compound & symmetry & theory & remark & total magnetic moment per formula unit [μ_B] \\
\hline
lacunar spinel GaV$_{4}$S$_{8}$ & No. 216 & SCAN & - & 5.00 \\
A15 Nb$_{3}$Pb & - & GGA-PBE & - & 0.00 \\
MoSnSb & No. 127 & r²SCAN & - & 0.00 \\
ScAsTe & No. 62 & r2SCAN+D4 & - & 0.00 \\
La$_{4}$Co$_{3}$O$_{9}$ & No. 62 & r2SCAN+U & - & 0.00 \\
NdMgPO & No. 166 & r²SCAN & another spin order may be lower & 3.0 \\
PdSiSe & No. 198 & r2SCAN+rVV10 & - & 0.00 \\
BaCo$_{2}$H$_{6}$ & No. 191 & rSCAN & another spin order may be lower & 2.79 \\
AgMnTiTe4 & Imma & HISS & - & 0.00 \\
YTh3 & Pm-3m & r2SCAN+rVV10 & - & 0.00 \\
MnAl$_{4}$ & No. 87 & TASK & other calculations of this phase find no net moment & 2.53 \\
Rb2SmSc2SbO8 & P-1 & r2SCAN+rVV10 & 4f moments left out & 0.00 \\